Formula & Space group & System & Theory & Remark & Result \\
\hline
amorphous Al29Ti27Zr25Hf19 oxide & - & - & r2SCAN+rVV10 & a learned potential made the glass & electronic dielectric constant 4.34; static dielectric constant 19.4 \\
ordered W$_{0.5}$Mo$_{0.5}$S$_2$ & - & nanosheet & DFT-r2SCAN & - & ionization potential 6.0 eV \\
(100) TiGeO$_4$ surface & I$\bar{4}$m2 & 5.6 Å film & DFT-HSE06 & - & theoretical smallest direct gap 4.171 eV \\
La$_6$IrO$_{12}$ & R$\bar{3}$ & at 600 K & DFT-r2SCAN & - & lattice thermal conductivity within one 100 nm grain (a) 1.8 W/(m K); lattice thermal conductivity within one 100 nm grain (b) 1.8 W/(m K); lattice thermal conductivity within one 100 nm grain (c) 2.0 W/(m K) \\
Ba$_2$SnOF$_6$ & Cc & - & DFT-r2SCAN & - & mean Bader basin volume (Ba) 23.4 Å³; mean Bader basin volume (Sn) 9.5 Å³; mean Bader basin volume (O) 14.1 Å³; mean Bader basin volume (F) 14.9 Å³ \\
Sc$_2$GaC MAX phase & - & - & DFT-r2SCAN & - & plasma frequency 3.69 eV; rms Fermi velocity 3.79 ×10⁵ m/s; resistivity times mean free path 21.7 ×10⁻¹⁶ Ω m²; lowest plasma frequency 0.67 eV; highest plasma frequency 4.49 eV; resistivity times mean free path along best axis 15.0 ×10⁻¹⁶ Ω m² \\
I-42d AgAlTe2(110) on R3m GeTe(11-20) & - & - & r2SCAN+rVV10 with HSE06 band edges & - & valence offset (film less substrate) -0.716 eV; conduction offset (film less substrate) 0.540 eV \\
PdAu$_5$Ag$_4$ & Cmmm & - & DFT-HSE06 & - & energy of formation -0.1 eV per atom \\
amorphous 53.8Al$_2$O$_3$·46.2SiO$_2$ & - & - & DFT-HSE06 & a learned potential made the glass & theoretical gap with tail states 5.573 eV \\
Mg$_2$PdZn & Cmcm & - & DFT-r2SCAN & - & interband ε2 (3 eV) 7.4; interband ε2 (5 eV) 3.4 \\
Ag$_5$Ga$_3$ & Pmm2 & - & DFT-r2SCAN & - & states at the Fermi level per eV per atom of its element (Ag 4d) 0.045; states at the Fermi level per eV per atom of its element (Ga 4s) 0.12; states at the Fermi level per eV per atom of its element (Ga 4p) 0.29 \\
Dy$_5$B$_2$C$_5$ & P4/ncc & - & DFT-r2SCAN & - & shear modulus 77.8 GPa; Young's modulus 192 GPa; Poisson ratio 0.23; density 8.37 g/cm³; hydrostatic bulk modulus 119 GPa; universal anisotropy index 0.25 \\
SrSn$_2$ & R$\bar{3}$m & - & DFT-r2SCAN & - & permittivity at 633 nm (ε1) 21; permittivity at 633 nm (ε2) 20 \\
ScZrV$_2$P$_2$ & I4mm & - & DFT-HSE06 & without LO-TO splitting & top optical phonon 385 cm⁻¹ \\
Be$_2$B$_2$O$_5$ & C2 & - & DFT-r2SCAN & - & theoretical least direct gap 7.44 eV \\
Ti2MnB6 & R-3m & - & vdW-DF-cx & - & theoretical band gap 0.0 eV \\
moly disulfide & P$\bar{6}$m2 & - & r2SCAN+rVV10 & - & distance to the next valence band 0.14 eV \\
SrSnTeO$_6$ & P312 & Tb replacing Sr, in the growth that favours it most & r2SCAN with HSE06 band edges & further charges may be stable & formation energy with Fermi level in mid gap 0.22 eV \\
FePt6Cu5 & Immm & - & DFT-r2SCAN & - & volume 14 Å³ per atom \\
ZnCoF4 & P21/c & at 300 K & r2SCAN+U & - & cubic forces at classical thermal displacements percent of harmonic 22; four phonon percent of heat carrying phonons scattering 12; tunnelling percent of conductivity 8 \\
LaNiCuGa & R3m & - & OFR2 & - & density of states within about 0.4 eV of the Fermi level 0.718 states/eV per atom \\
ordoñezite (zinc antimonate) & - & temperature: 300 & Boltzmann equation in the hybrid HSE06 & - & mean lattice thermal conductivity in HSE06 at 300 K 19.9 W/(m K); lattice thermal conductivity in its worst direction at 300 K by the Boltzmann equation in HSE06 19.80 W/(m K); ratio of the best direction's lattice thermal conductivity to the worst's at 300 K by the Boltzmann equation in HSE06 1.02; mean width of the phonons, as a share of their frequency, at 300 K by the Boltzmann equation in HSE06 1.03 %; share of the lattice thermal conductivity that is tunnelling between modes at 300 K by the Boltzmann equation in HSE06 1.78 % \\
Ta$_4$CoSi & I422 & - & DFT-r2SCAN & - & density 14.30 g/cm³; mean distance to the nearest neighbour 2.578 Å; mean distance from Si to its 10 nearest neighbours 2.597 Å; mean distance from Co to its 10 nearest neighbours 2.597 Å \\
YRuH$_5$ & Immm & - & DFT-r2SCAN & - & nearest neighbours (Ru–H) 1.68 Å; nearest neighbours (Y–H) 2.42 Å \\